Simulation summary

Calculations on CuAu4Zn4 in I4/mmm with r2SCAN meta-GGA yield a mean imaginary dielectric constant ε₂ due to interband transitions at wavelengths of 800 to 2500 nm of 28.
With r2SCAN meta-GGA, we obtain for Sc2PtAs in Amm2 a mean imaginary dielectric constant ε₂ due to interband transitions at wavelengths of 800 to 2500 nm of 15.
With r2SCAN meta-GGA, we obtain for Sc3NiAl3Sn2 in P-62m a mean imaginary dielectric constant ε₂ due to interband transitions at wavelengths of 800 to 2500 nm of 19.
With r2SCAN meta-GGA, we obtain for Y5GaSe4 in I4/m a mean imaginary dielectric constant ε₂ due to interband transitions at wavelengths of 800 to 2500 nm of 10.
Calculations on NbV2Al in P4/mmm with r2SCAN meta-GGA yield a mean imaginary dielectric constant ε₂ due to interband transitions at wavelengths of 800 to 2500 nm of 29.
With r2SCAN meta-GGA, we obtain for SrYCuSi3 in Fmmm a mean imaginary dielectric constant ε₂ due to interband transitions at wavelengths of 800 to 2500 nm of 13.
Calculations on Ba2SnGe in Amm2 with r2SCAN meta-GGA yield a mean imaginary dielectric constant ε₂ due to interband transitions at wavelengths of 800 to 2500 nm of 9.6.
Calculations on Ba2AgAs3 in Fmmm with r2SCAN+rVV10 yield a mean imaginary dielectric constant ε₂ due to interband transitions at wavelengths of 800 to 2500 nm of 10.
With r2SCAN meta-GGA, we obtain for Pd8ZnBi2 in C2/m a mean imaginary dielectric constant ε₂ due to interband transitions at wavelengths of 800 to 2500 nm of 47.
Calculations on NbRhPdPt in I-4m2 with r2SCAN meta-GGA yield a mean imaginary dielectric constant ε₂ due to interband transitions at wavelengths of 800 to 2500 nm of 35.
Calculations on BaRhAl4 in Pmma with r2SCAN meta-GGA yield a mean imaginary dielectric constant ε₂ due to interband transitions at wavelengths of 800 to 2500 nm of 23.
With r2SCAN meta-GGA, we obtain for Ru2ZnAl3 in P4/mmm a mean imaginary dielectric constant ε₂ due to interband transitions at wavelengths of 800 to 2500 nm of 18.
With r2SCAN meta-GGA, we obtain for ordered Hf0.75Zr0.25Al2 in P3m1 a mean imaginary dielectric constant ε₂ due to interband transitions at wavelengths of 800 to 2500 nm of 42.
Calculations on ZrRh3Ga2 in P-3m1 with r2SCAN meta-GGA yield a mean imaginary dielectric constant ε₂ due to interband transitions at wavelengths of 800 to 2500 nm of 23.
With r2SCAN meta-GGA, we obtain for Ti3ON in R3c a mean imaginary dielectric constant ε₂ due to interband transitions at wavelengths of 800 to 2500 nm of 33.
With r2SCAN+rVV10, we obtain for CrTe2 in Cmce a mean imaginary dielectric constant ε₂ due to interband transitions at wavelengths of 800 to 2500 nm of 14.
Calculations on Ti4MnCo5 in P4/mmm with r2SCAN meta-GGA yield a mean imaginary dielectric constant ε₂ due to interband transitions at wavelengths of 800 to 2500 nm of 21.
With r2SCAN meta-GGA, we obtain for TiCoIn in Cmcm a mean imaginary dielectric constant ε₂ due to interband transitions at wavelengths of 800 to 2500 nm of 37.
With r2SCAN meta-GGA, we obtain for Tb5NiPb3 in P63/mcm a mean imaginary dielectric constant ε₂ due to interband transitions at wavelengths of 800 to 2500 nm of 28.
With r2SCAN meta-GGA, we obtain for Pd8TeSe2 in C2/m a mean imaginary dielectric constant ε₂ due to interband transitions at wavelengths of 800 to 2500 nm of 38.
Calculations on LaCu2Al5 in Immm with r2SCAN meta-GGA yield a mean imaginary dielectric constant ε₂ due to interband transitions at wavelengths of 800 to 2500 nm of 38.
Calculations on Ti2Zn5Ge in Pbam with r2SCAN meta-GGA yield a mean imaginary dielectric constant ε₂ due to interband transitions at wavelengths of 800 to 2500 nm of 27.
Calculations on Y3ScTe4 in Cmmm with r2SCAN+rVV10 yield a mean imaginary dielectric constant ε₂ due to interband transitions at wavelengths of 800 to 2500 nm of 4.4.
With r2SCAN meta-GGA, we obtain for NbIrSi in Pnma a mean imaginary dielectric constant ε₂ due to interband transitions at wavelengths of 800 to 2500 nm of 30.